DFT results

compound & space group & method & energy of formation [eV/atom] \\
\hline
Sn$_2$Sc$_2$BaO & No. 123 & DFT (r2SCAN) & -1.5 \\
C$_4$H$_{11}$B$_{10}$ClNO$_3$Re & No. 1 & r²SCAN+rVV10 & -0.2 \\
VRhO$_4$ & No. 78 & hybrid DFT (HSE06) & -1.7 \\
Pt$_6$TiAg & No. 123 & DFT (PBEsol) & -0.5 \\